DFT results

Calculations on Ca3Ga4Ge (I4/mcm) with r2SCAN yield a calculated density of 4.24 g/cm3, a formation energy with respect to competing phases of 226 meV/atom, a cohesive energy per atom of 3.11 eV per atom and a D(E_F) of 0.50 per eV per atom.

With r2SCAN+rVV10, we obtain for BaRuVF9 (R3m, rhombohedral) a calculated density of 3.90 g/cm3, a formation energy with respect to competing phases of 181 meV/atom and a cohesive energy per atom of 4.71 eV per atom.

With r2SCAN+rVV10, we obtain for RbAu3Se2 (P-3m1, trigonal) a calculated density of 8.29 g/cm3, a formation energy with respect to competing phases of 24 meV/atom and a cohesive energy per atom of 3.38 eV per atom.

Calculations on Cs3NiSiO5 (P21, monoclinic) with r2SCAN+U yield a calculated density of 4.52 g/cm3.

With PBE, we obtain for half-Heusler TiPtGe a calculated density of 9.76 g/cm3 and a cohesive energy per atom of 5.72 eV per atom.

With r2SCAN+U, we obtain for Ba2MnRuO6 (I4/mmm, tetragonal) a calculated density of 6.74 g/cm3, a formation energy with respect to competing phases of 7 meV/atom and a D(E_F) of 0.05 per eV per atom.

Calculations on L11 PtCu (R-3m) with r2SCAN yield a calculated density of 15.77 g/cm3, a formation energy with respect to competing phases of -24 meV/atom, a cohesive energy per atom of 4.97 eV per atom and a D(E_F) of 0.38 per eV per atom. In the lab, PtCu (hongshiite, R-3m) shows a density of 15.63 g/cm³.

With r2SCAN+U, we obtain for BaLaMnMoO6 (R3, rhombohedral) a calculated density of 6.45 g/cm3 and a formation energy with respect to competing phases of 47 meV/atom.

Calculations on Co4Be3Si (Im-3m, cubic) with r2SCAN yield a calculated density of 6.74 g/cm3, a cohesive energy per atom of 4.73 eV per atom and a D(E_F) of 0.32 per eV per atom.

With r2SCAN, we obtain for cubic Laves phase ThOs2 a calculated density of 17.87 g/cm3, a formation energy with respect to competing phases of 9 meV/atom, a cohesive energy per atom of 7.64 eV per atom and a D(E_F) of 0.77 per eV per atom.

Calculations on BaAl5 (P6/mmm, hexagonal) with r2SCAN yield a calculated density of 3.46 g/cm3, a formation energy with respect to competing phases of 77 meV/atom, a cohesive energy per atom of 3.49 eV per atom and a D(E_F) of 0.40 per eV per atom.

Calculations on Li11Be2N5 (R3m, rhombohedral) with r2SCAN yield a calculated density of 1.67 g/cm3, a formation energy with respect to competing phases of 13 meV/atom and a cohesive energy per atom of 3.34 eV per atom.

Calculations on KNiO2 (I-42d, tetragonal) with r2SCAN yield a calculated density of 3.84 g/cm3 and a cohesive energy per atom of 3.95 eV per atom.

Calculations on TbFeSi (P4/nmm) with PBE yield a calculated density of 7.53 g/cm3, a formation energy with respect to competing phases of -42 meV/atom and a D(E_F) of 0.99 per eV per atom.

Calculations on Y2AsI2 (P-3m1, trigonal) with r2SCAN+rVV10 yield a calculated density of 5.33 g/cm3, a formation energy with respect to competing phases of -93 meV/atom, a cohesive energy per atom of 4.66 eV per atom and a D(E_F) of 0.29 per eV per atom.

With r2SCAN, we obtain for NaY(CN2)2 (R-3m, rhombohedral) a calculated density of 2.79 g/cm3, a formation energy with respect to competing phases of 83 meV/atom and a cohesive energy per atom of 5.73 eV per atom.

Calculations on InTaO3 (Pm-3m, cubic) with r2SCAN yield a calculated density of 8.68 g/cm3, a formation energy with respect to competing phases of 210 meV/atom, a cohesive energy per atom of 6.06 eV per atom and a D(E_F) of 0.09 per eV per atom.

Calculations on HoAu4 (Pmm2, orthorhombic) with PBE yield a calculated density of 16.23 g/cm3 and a D(E_F) of 0.30 per eV per atom.

With r2SCAN, we obtain for Pt2InSb (P-6m2) a calculated density of 12.76 g/cm3, a formation energy with respect to competing phases of -1 meV/atom, a cohesive energy per atom of 4.65 eV per atom and a D(E_F) of 0.36 per eV per atom.

Calculations on cubic strontium iron rhenium oxide with r2SCAN+U yield a calculated density of 6.95 g/cm3, a formation energy with respect to competing phases of -28 meV/atom and a D(E_F) of 0.25 per eV per atom.

Calculations on KSr2ScSe4 (Cmmm) with r2SCAN yield a calculated density of 4.17 g/cm3 and a cohesive energy per atom of 4.42 eV per atom.

With r2SCAN+rVV10, we obtain for ThUO2N2 (R-3m, rhombohedral) a calculated density of 11.02 g/cm3 and a cohesive energy per atom of 7.43 eV per atom.

With PBE, we obtain for UTc2Ga (Fm-3m, cubic) a calculated density of 12.39 g/cm3, a formation energy with respect to competing phases of 27 meV/atom, a cohesive energy per atom of 5.81 eV per atom and a D(E_F) of 1.14 per eV per atom.

With r2SCAN, we obtain for calcite-type InBO3 (R-3c) a calculated density of 5.49 g/cm3, a formation energy with respect to competing phases of -90 meV/atom and a cohesive energy per atom of 5.71 eV per atom.